1. nickel cadmium nitride Ni3CdN in Pm-3m, cubic, (111) surface, terminated by half a layer of N, with Ni3Cd beneath: r2SCAN meta-GGA surface energy 1.6 J/m²
2. Ca-Mn-Al compound CaMn4Al8 in I4/mmm, tetragonal, (111) surface: r2SCAN meta-GGA surface energy 1.4 J/m²
3. L12 CoNi3 in Pm-3m, (111) surface: r2SCAN meta-GGA surface energy 2.1 J/m²
4. silver hafnium titanium selenide AgHfTi2Se6 in P-31m, trigonal, (10-12) surface: r2SCAN meta-GGA surface energy 0.4 J/m²
5. Pt-Cu compound Pt5Cu7 in C2/m, monoclinic, (010) surface, 12.1 Å film: PET-OMat-S (machine-learned potential) surface energy 1.6 J/m²
6. monoclinic cobalt monogermanide, (010) surface, CoGe-terminated, with CoGe beneath: r2SCAN meta-GGA surface energy 1.8 J/m²
7. TaRu3 in P-6m2, (10-12) surface: r2SCAN meta-GGA surface energy 2.7 J/m²
8. indium monotelluride-II, (100) surface: RPBE surface energy 0.1 J/m²
9. lithium silver aluminum sulfide LiAgAl2S4 in I-4, tetragonal, (100) surface: r2SCAN meta-GGA surface energy 0.8 J/m²
10. Sr-Ag-Al compound Sr2Ag12Al5 in R-3m, rhombohedral, (02-21) surface: r2SCAN meta-GGA surface energy 1.0 J/m²
11. yttrium aluminum nitride YAl7N8 in Cm, monoclinic, (001) surface: r2SCAN meta-GGA surface energy 1.7 J/m²
12. ZrGe2O6 in P42/mnm, tetragonal, (101) surface: r2SCAN meta-GGA surface energy 0.6 J/m²
13. scandium indium sulfide Sc2InS4 in Fd-3m, cubic, (311) surface: r2SCAN meta-GGA surface energy 0.5 J/m²
14. sodium barium tin telluride Na2BaSnTe4 in I-42m, tetragonal, (211) surface: r²SCAN+rVV10 surface energy 0.4 J/m²
15. ScPd6Cu in Fm-3m, (111) surface: r2SCAN meta-GGA surface energy 1.4 J/m²
16. Hf-Ru-Ir-Ga compound HfRuIrGa in F-43m, cubic, (110) surface, HfRuIrGa-terminated, with HfRuIrGa beneath: r2SCAN meta-GGA surface energy 2.4 J/m²
17. NaTl in Fd-3m, (331) surface: r2SCAN meta-GGA surface energy 0.3 J/m²
18. Zr-Nb-Mo compound ZrNb2Mo2 in Cmcm, orthorhombic, (001) surface, 7.0 Å film: PET-MAD-S 1.6 (machine-learned potential) surface energy 2.3 J/m²
19. Ta-Mo-Fe compound Ta4MoFe in P4/mmm, tetragonal, (001) surface: r2SCAN meta-GGA surface energy 2.9 J/m²
20. Sn2AsTe in R-3m, rhombohedral, (10-17) surface: r²SCAN+rVV10 surface energy 0.4 J/m²
21. Hf4TlGaPbN2 in P3m1, trigonal, (0001) surface: r2SCAN meta-GGA surface energy 0.3 J/m²
22. Y-Ir compound Y3Ir in Pnma, orthorhombic, (100) surface, 3.6 Å film: DFT-LDA (remark: doubtful: it includes the strain energy of another functional's geometry) surface energy 1.6 J/m²
23. Lu-Ni-Ga compound LuNiGa4 in Cmcm, orthorhombic, (010) surface, terminated by half a layer of Ga, with Ga beneath: r2SCAN meta-GGA surface energy 1.2 J/m²
24. Ag2Co3(P2O7)2 in P-1, triclinic, (001) surface, O-terminated, with Ag beneath: r²SCAN+U surface energy 0.6 J/m²